Compound  Symmetry  Case  Method  Mean density of states in a window of roughly ±0.4 eV centred on EF [states/eV per atom]
HgPo  Fm3̄m  -  HISS  0.443
C₁₈H₈N₄Se₂  C2/m  at 1 GPa  rVV10  0.156